{"compound": "VIrO5", "space_group": "#62", "method": "r2SCAN+U", "remark": "the magnetic order is undecided", "total magnetization [μB per formula unit]": 0.00}
{"compound": "Fe3Ge", "space_group": "#221", "method": "r2SCAN", "total magnetic moment [μB per formula unit]": 7.74}
{"compound": "Ga2Co3Sr", "space_group": "#191", "method": "PBEsol", "remark": "doubtful", "magnetic moment per formula unit [μB]": 1.67}
{"compound": "Sn2RhCoLa", "space_group": "#129", "method": "r2SCAN", "magnetic moment [μB per formula unit]": 0.00}
{"compound": "Bi2Pb2Te5", "space_group": "#164", "method": "vdW-DF3-opt2", "net moment [μB/formula unit]": 0.00}
{"compound": "Sn2PdEr", "space_group": "#63", "method": "PBE", "remark": "4f moments left out", "magnetic moment [μB per formula unit]": 0.00}
{"compound": "FeCo", "space_group": "#13", "method": "PBEsol", "remark": "another spin order may be lower", "total magnetic moment per formula unit [μB]": 4.27}
{"compound": "Ti4PdN3", "space_group": "#194", "method": "r2SCAN", "total magnetic moment [μB per formula unit]": 0.00}
{"compound": "cubic AlLaO3", "space_group": "#221", "method": "r2SCAN", "net magnetic moment [μB/formula unit]": 0.00}
{"compound": "FeMn4Ge", "space_group": "#12", "method": "r2SCAN", "magnetic moment per formula unit [μB]": 0.00}
{"compound": "BaReF6", "space_group": "R-3", "method": "optB88-vdW", "remark": "other calculations of this phase find no net moment", "magnetic moment [μB/formula unit]": 3.00}
{"compound": "Al8Fe2Cr2Y", "space_group": "#69", "method": "r2SCAN", "total spin moment [μB per formula unit]": 4.04}
{"compound": "PbFeTi", "space_group": "#63", "method": "v2-sregTM", "total magnetic moment per formula unit [μB]": 0.02}
{"compound": "PtFe", "space_group": "#12", "method": "r2SCAN", "net magnetisation per formula unit [μ_B]": 3.51}
{"compound": "Sc2CSe", "space_group": "#194", "method": "r2SCAN", "total magnetization [μB per formula unit]": 0.00}
{"compound": "SnNa2Se3", "space_group": "#14", "method": "r2SCAN+rVV10", "magnetic moment [μB per formula unit]": 0.00}
{"compound": "AlFe2W", "space_group": "#225", "method": "AM05", "remark": "not the ground state", "total magnetic moment [μB per formula unit]": 0.88}
{"compound": "LiTlPu2Te4", "space_group": "Cm", "method": "r2SCAN+rVV10", "magnetic moment [μB/formula unit]": 5.00}
{"compound": "ZrIBr", "space_group": "#12", "method": "r2SCAN+rVV10", "magnetic moment [μB per formula unit]": 0.00}
{"compound": "InMn2CuS4", "space_group": "#121", "method": "MS-PBEl", "magnetic moment [μB/formula unit]": 0.00}
{"compound": "Cs4U3PuS8", "space_group": "R-3m", "method": "r2SCAN+rVV10", "total magnetization [μB per formula unit]": 14.00}
{"compound": "InFe5", "space_group": "#65", "method": "r2SCAN", "remark": "another spin order may be lower", "magnetic moment [μB/formula unit]": 13.49}
{"compound": "Co6Fe", "space_group": "#148", "method": "PBEsol", "remark": "doubtful", "magnetic moment [μB/formula unit]": 12.04}
{"compound": "BiAs", "space_group": "#62", "method": "r2SCAN+rVV10", "total magnetization [μB per formula unit]": 0.00}